First-principles data

ZnAuRb (No. 164); r2SCAN; volume of the conventional unit cell: 187.9 Å³; number of atoms in the cell: 6
Ca2LuNi7P3 (I-4m2); HSE06; volume of the conventional unit cell: 377.9 Å³; number of atoms in the cell: 26; volume per atom: 14.53 Å³
AuRb2Cs2Br2Cl (No. 10); vdW-DF3-opt2; volume of the conventional unit cell: 338.7 Å³; number of formula units Z: 1; volume per atom: 42.34 Å³
TiGa3In2Sb6 (No. 25); PET-OMat-S (machine-learned potential); volume of the conventional unit cell (12 atoms): 390.6 Å³
RbAgCuBr4 (P4/nmm); MACE-MPA-0 (machine-learned potential); volume of the conventional unit cell (14 atoms): 504.2 Å³; volume per atom: 36.01 Å³
ZrOS (P-62m); r2SCAN; volume of the conventional unit cell (Z = 3): 122.5 Å³; volume per atom: 13.61 Å³
beta-brass (ZnCu) (No. 221); PET-OMat-S (machine-learned potential); volume of the conventional unit cell (Z = 1): 25.92 Å³
AgFe8 (No. 139); PBEsol; volume of the conventional unit cell: 212.3 Å³; number of atoms in the cell: 18
Zn3Mg3SeTe5 (No. 156); PET-MAD-S 1.6 (machine-learned potential); volume of the conventional unit cell (12 atoms): 360.2 Å³
LiGeBr3 (No. 161); r2SCAN; volume of the conventional unit cell (hexagonal axes, Z = 6): 879.0 Å³
Li3AuCl4 (I4/mmm); PBE; volume of the conventional unit cell: 307.2 Å³; number of atoms in the cell: 16
Pt4KB4 (No. 87); PBE; volume of the conventional unit cell (18 atoms): 252.9 Å³